{"formula": "cubic palladium diselenide", "xc": "PET-OMAD-S (machine-learned potential)", "volume of the unit cell [Å³]": 232.7, "number of formula units Z": 4, "volume per atom [Å³]": 19.39}
{"formula": "rhombohedral Hg7S4Se3", "sg": "R3m, No. 160", "xc": "r2SCAN", "unit-cell volume (hexagonal axes) [Å³]": 1161, "number of formula units Z": 3, "volume per atom [Å³]": 27.64}
{"formula": "monoclinic YAgSSe", "sg": "P21, No. 4", "xc": "HSE06", "unit cell volume (8 atoms) [Å³]": 186.0}
{"formula": "NaMgF3", "sg": "Pnma", "xc": "r2SCAN0", "unit cell volume [Å³]": 218.2, "number of atoms in the cell": 20}
{"formula": "monoclinic scandium zirconium tantalum nitride Sc3Zr3TaN8", "sg": "P2/m, No. 10", "xc": "r2SCAN", "unit cell volume [Å³]": 183.3, "number of formula units Z": 1, "volume per atom [Å³]": 12.22}
{"formula": "Hf5Si", "sg": "R32", "xc": "PET-OMat-S (machine-learned potential)", "conventional cell volume (hexagonal axes) [Å³]": 374.2, "number of formula units Z": 3}
{"formula": "spinel MgRh2O4", "sg": "Fd-3m", "xc": "r2SCAN+U", "unit cell volume (56 atoms) [Å³]": 624.4}
{"formula": "AlS", "sg": "P63/mmc", "xc": "HSE06+D3", "unit-cell volume (Z = 4) [Å³]": 167.1, "volume per atom [Å³]": 20.89}
{"formula": "monoclinic scandium rhodium vanadium oxide ScRh3V4O16", "sg": "C2/m, No. 12", "xc": "LDA", "cell volume V (48 atoms) [Å³]": 562.1, "volume per atom [Å³]": 11.71}
{"formula": "trigonal niobium aluminum nitride NbAlN2", "sg": "P3m1, No. 156", "xc": "PBE", "cell volume (4 atoms) [Å³]": 48.50}
{"formula": "orthorhombic intermetallic Pd14CuBi", "sg": "Amm2, No. 38", "xc": "r2SCAN", "cell volume V (Z = 2) [Å³]": 489.6}
{"formula": "orthorhombic ThICl3", "sg": "I212121, No. 24", "xc": "r2SCAN+rVV10", "volume of the conventional unit cell (Z = 4) [Å³]": 647.0, "volume per atom [Å³]": 32.35}
{"formula": "tetragonal cesium potassium magnesium selenide CsKMgSe2", "sg": "I-4m2, No. 119", "xc": "HSE06", "unit-cell volume (10 atoms) [Å³]": 357.2, "volume per atom [Å³]": 35.72}
{"formula": "tetragonal intermetallic NiSn2", "sg": "I4/mcm, No. 140", "xc": "r2SCAN+rVV10", "unit cell volume (12 atoms) [Å³]": 221.9}
{"formula": "cubic krypton (Kr)", "sg": "Im-3m, No. 229", "xc": "rVV10", "cell volume V [Å³]": 85.33, "number of atoms in the cell": 2, "volume per atom [Å³]": 42.66}
{"formula": "trigonal Mg5ZnSe3Te3", "sg": "P3m1, No. 156", "xc": "HSE06", "conventional cell volume [Å³]": 349.3, "number of formula units Z": 1}
{"formula": "tetragonal intermetallic Ru5Ni", "sg": "P4/mmm, No. 123", "xc": "PBEsol", "cell volume V [Å³]": 77.59, "number of atoms in the cell": 6}
{"formula": "rhombohedral NdMgAlGeTe2", "sg": "R-3m, No. 166", "xc": "r2SCAN", "unit cell volume (hexagonal axes, Z = 6) [Å³]": 1014}
{"formula": "monoclinic hafnium zirconium niobium oxide HfZrNb2O8", "sg": "C2/m, No. 12", "xc": "MACE-MPA-0 (machine-learned potential)", "volume of the unit cell (24 atoms) [Å³]": 304.2}
{"formula": "trigonal barium gallium hydride BaGa2H2", "sg": "P-3m1, No. 164", "xc": "r2SCAN", "volume of the unit cell [Å³]": 87.50, "number of atoms in the cell": 5}
{"formula": "CsCuHfTe3", "sg": "P21/m", "xc": "r2SCAN+rVV10", "volume of the conventional unit cell [Å³]": 393.2, "number of formula units Z": 2}
{"formula": "tetragonal intermetallic La2RhIn8", "sg": "P4/mmm, No. 123", "xc": "r2SCAN", "volume of the unit cell (11 atoms) [Å³]": 277.3, "volume per atom [Å³]": 25.21}
{"formula": "trigonal sodium copper sulfide NaCu4S4", "sg": "P-3m1, No. 164", "xc": "r2SCAN", "unit cell volume (Z = 1) [Å³]": 151.5}
{"formula": "tetragonal intermetallic TiNi2Al", "sg": "P4/mmm, No. 123", "xc": "PET-OMat-S (machine-learned potential)", "unit cell volume [Å³]": 51.68, "number of atoms in the cell": 4}